DFT results

We ran r²SCAN on RhPtIn2 (space group P4/mmm) and found that its states at Fermi level with spin-orbit coupling is 0.34 per eV per atom.